According to r2SCAN with HSE06 band edges, nitrogen replacing oxygen in scheelite CaWO₄ (defect formation energy minimized over growth conditions) has an E_form at the VBM (q = +3) of -1.37 eV, an E_form at the VBM (q = +2) of -0.59 eV, an E_form at the VBM (q = +1) of 0.93 eV, an E_form at the VBM (q = 0) of 2.65 eV and an E_form at the VBM (q = -1) of 4.93 eV. At the r2SCAN+rVV10 with HSE06 band edges level, silicon replacing arsenic in Ag₃AsSe₄ (#31) (defect formation energy minimized over growth conditions) shows an E_form at the VBM (q = 0) of 0.66 eV and an E_form at the VBM (q = -1) of 0.75 eV. At the r2SCAN+rVV10 with HSE06 band edges level, chlorine replacing oxygen in C₁₄H₁₁LiO₄ (#2) (chemical potentials from equilibrium with the compound's decomposition products, position 2i, (x, y, z) = (0.34, 0.28, 0.1)) shows an E_form at the VBM (q = 0) of 2.68 eV and an E_form at the VBM (q = -1) of 7.01 eV. At the r2SCAN+rVV10 with HSE06 band edges level, a cadmium antisite on the sulfur site in CdS (#186) (2b position, (x, y, z) = (1/3, 2/3, 0.44), growth chemical potentials giving the defect its lowest E_form) shows an E_form at the VBM (q = +2) of -0.70 eV.